Simulation summary

[SevenNet-0 (machine-learned potential)] V3Ta2 (Fmmm, no. 69): volume of the conventional unit cell (20 atoms) = 308.8 Å³, volume per atom = 15.44 Å³
[PET-MAD-S 1.6+D3(BJ) (machine-learned potential)] zircon-type VScO4 (I41/amd, no. 141): volume of the conventional unit cell = 279.8 Å³, number of atoms in the cell = 24
[PBEsol] SiGe5 (P21, no. 4): volume of the conventional unit cell (12 atoms) = 239.2 Å³
[r²SCAN+rVV10] La3As2Se (P-3m1): volume of the conventional unit cell (6 atoms) = 174.1 Å³, volume per atom = 29.02 Å³
[MEAM (force field)] face-centered cubic Li: volume of the conventional unit cell (4 atoms) = 85.02 Å³
[r²SCAN] HgS (Pmmn): volume of the conventional unit cell = 341.5 Å³, number of formula units Z = 6
[MACE-MPA-0 (machine-learned potential)] NbRh7 (Fm-3m): volume of the conventional unit cell (Z = 4) = 466.8 Å³
[PBE] Al2Pt3Ce (P6/mmm, no. 191): volume of the conventional unit cell (Z = 1) = 109.1 Å³, volume per atom = 18.18 Å³
[LDA] Pb2SeTe (P4/mmm, no. 123): volume of the conventional unit cell = 119.8 Å³, number of formula units Z = 1
[r²SCAN] WGdO4Br (P-1, no. 2): volume of the conventional unit cell (Z = 4) = 512.4 Å³
[SevenNet-l3i5 (machine-learned potential)] InPt (Pm-3m, no. 221): volume of the conventional unit cell = 36.77 Å³, number of formula units Z = 1
[PBEsol] CdPbS2 (Pmn21, no. 31): volume of the conventional unit cell = 189.0 Å³, number of formula units Z = 2